[HSE06 hybrid DFT] olivine-type Ca2Se4Si, (100) slab, Ca-terminated, with 2 Se beneath, from the bulk band edges: E_vac − E_CBM = 3.45 eV
[HSE06 hybrid DFT] monoclinic Ag2CdS3SiTe [Cm, No. 8], (110) slab, terminated by a half layer of Te, with Ag beneath, from the bulk band edges: E_vac − E_CBM = 4.71 eV
[HSE06 hybrid DFT] tetragonal BeSe4Zn3 [I-42m, No. 121], (100) slab, 11.0 Å film: E_vac − E_CBM = 4.67 eV
[r2SCAN meta-GGA] La3CuSnS7 [P63], (10-10) surface, ending in S over S and La, from the bulk band edges: E_vac − E_CBM = 3.55 eV